First-principles data

Calculations on Na2MoO4 (Fd-3m) with PET-OMATPES (a learned potential that was trained on r²SCAN), at its own relaxed structure and not DFT's yield a formation energy per atom of -2.24 eV atom⁻¹. When it is measured, the formation enthalpy is -2.25 eV/atom (298 K).
Calculations on Sr3Ru4Ge4 (I-43m, No. 217) with DFT-r2SCAN yield a formation energy per atom of -0.51 eV atom⁻¹.
With DFT-r2SCAN, we obtain for MgTiAu2 (Pmmm, No. 47) a formation energy per atom of -0.52 eV atom⁻¹.
With DFT-r2SCAN, we obtain for Ca6CuZn2 (Immm, No. 71) a formation energy per atom of -0.07 eV atom⁻¹.
Calculations on Ba3In2P4 (C2/m, No. 12) with DFT-HSE06 yield a formation energy per atom of -0.89 eV atom⁻¹.
With DFT-r2SCAN, we obtain for La3Ag4Zn4 (Immm, No. 71) a formation energy per atom of -0.28 eV atom⁻¹.
With DFT-r2SCAN, we obtain for PdNb2Se6 (C2/m, No. 12) (remark: doubtful: it includes the strain energy of another functional's geometry) a formation energy per atom of -0.81 eV atom⁻¹.
With DFT-r2SCAN, we obtain for NaSmS2 (R-3m, No. 166) a formation energy per atom of -2.11 eV atom⁻¹.